crystal, symmetry, theory, remark, "energy of mixing ΔE_mix (reference states: Ba2Cu and Ba2Au, both in space group I4/mmm) [meV per atom]"
Au3CuBa8, C2/m, HSEsol+SOC, doubtful: it includes the strain energy of another functional's geometry, -2.691